Calculated properties

orthorhombic Sc2Rh5Sn (space group Pbam, no. 55)
functional: DFT (r2SCAN)
heat of formation: -0.81 eV/atom

cubic V3Mo (space group Fm-3m, no. 225)
functional: DFT (r2SCAN)
heat of formation: -0.07 eV/atom

monoclinic LiCo2O4 (space group C2/c, no. 15)
functional: r2SCAN+U
heat of formation: -1.40 eV/atom

SnCdHg3S5 (space group R3m)
functional: DFT (PBEsol)
heat of formation: -0.27 eV/atom

trigonal BaSb2O6 (barium antimonate) (space group P-31m, no. 162)
functional: PBE0
heat of formation: -1.94 eV/atom

rhombohedral Pb4CdSTe4 (space group R-3m, no. 166)
functional: mBEEF
heat of formation: -0.41 eV/atom

monoclinic ordered PbSnMg0.5Cd0.5S3 (space group C2, no. 5)
functional: DFT (r2SCAN)
heat of formation: -0.72 eV/atom

tetragonal CsAgC2 (space group P4_2/mmc, no. 131)
functional: DFT (r2SCAN)
heat of formation: 0.26 eV/atom